| Crystal | Symmetry | Method | Remark | Result |
|---|---|---|---|---|
| Fe1 Os3 Re4 | P-6m2 | DFT-r2SCAN | - | cell volume V 112.2 Å³; number of atoms in the cell 8 |
| C3 Nb1 Ta2 | C2/c | DFT-PBE | - | volume of the conventional unit cell (24 atoms) 269.3 Å³; volume per atom 11.22 Å³ |
| C8 Mo1 Nb4 Si3 | P3m1 | PET-OMat-S (machine-learned potential) | - | unit cell volume (Z = 1) 204.2 Å³ |
| Ge1 O2 | I-4 | DFT-HSE06 | - | unit-cell volume (24 atoms) 422.2 Å³ |
| Si1 Sn1 | P6_3mc | DFT-HSE06 | - | unit cell volume 325.1 Å³; number of atoms in the cell 12 |
| As2 Ir1 Re1 Te2 | P-1 | r2SCAN+rVV10 | - | unit cell volume (12 atoms) 242.4 Å³ |
| CoNi3Al2 | Cm | EAM (force field) | doubtful: it relaxed to a cell whose proportions differ from the given one's by over 8% | volume of the unit cell 151.0 Å³; number of formula units Z 2 |
| Lu1 Os2 Si2 | I4/mmm | DFT-r2SCAN | - | volume of the unit cell (Z = 2) 162.9 Å³; volume per atom 16.29 Å³ |
| Ta3CN2 | Amm2 | DFT-PBEsol | - | unit cell volume (12 atoms) 137.8 Å³ |
| Cu1 Nb1 Ti2 | Fm-3m | DFT-PBEsol | - | volume of the conventional unit cell 242.5 Å³; number of formula units Z 4; volume per atom 15.15 Å³ |
| Mg1 O1 Y3 | Pm-3m | BEEF-vdW | - | volume of the unit cell (Z = 1) 114.0 Å³ |
| CaAg2SnS4 | I-42m | DFT-PBEsol | - | unit-cell volume (Z = 2) 395.9 Å³ |